Calculated properties

[r²SCAN+rVV10] monolayer InSe on Au(100): unrelaxed work of separation W_sep = 0.580 J/m^2, vertical separation d_z at the interface = 2.698 Å, contact work function = 5.149 eV, vacuum-level shift ΔE_vac upon sheet adsorption = -0.665 eV